Computed values

Ir2Co5 (001) (C2/m, no. 12), 16.8 Å thick
functional: PBEsol+DMFT
Sommerfeld coefficient γ: 70.21 mJ/(mol K²)

W2Ta5Mo (P4/mmm, no. 123)
functional: PBEsol+DMFT
Sommerfeld coefficient γ: 18.320 mJ/(mol K²)